Task: estimate the HSE result for Rb₂AgPuCl₆ (space group I4/m).
Answer: calculated direct gap Eg^dir 3.32 eV

Q: What does r²SCAN give for ordered LiIn₀.₅Ga₀.₅O₂ (space group P2/m)?
A: The calculated direct gap Eg^dir is 3.57 eV.

Q: What does r2SCAN+rVV10 give for Rb₂KYCl₆ (space group P2₁/c)?
A: The calculated direct gap Eg^dir is 5.98 eV.

Task: estimate the r2SCANh result for B3 aluminum arsenide (on the r2SCAN structure).
Answer: calculated direct gap Eg^dir 3.11 eV
Measurements on it find a smallest direct gap of 3.1 eV (0 K, at zone centre).

Task: estimate the HSE result for C₂₂H₂₄CuN₄O₄ (space group P-1).
Answer: calculated direct gap Eg^dir 3.94 eV

Task: estimate the HSE result for PrRhO3 (space group Pnma) (remark: 4f levels left out).
Answer: calculated direct gap Eg^dir 2.20 eV

Q: What does r²SCAN give for Sr3WO6 (space group Fm-3m)?
A: The calculated direct gap Eg^dir is 3.32 eV.

Q: What does HSE give for RbWO(P₂O₇) (space group P2₁/c)?
A: The calculated direct gap Eg^dir is 3.02 eV.